DFT results

Formula, Symmetry, Theory, Result
Cu₂InAlO₄, "P-3m1, trigonal", MACE-MPA-0+D3(BJ) (machine-learned potential), unit cell volume 95.58 Å³; number of formula units Z 1
titanium monoselenide, "Pnma, orthorhombic", r2SCAN, unit cell volume 140.6 Å³; number of atoms in the cell 8; volume per atom 17.58 Å³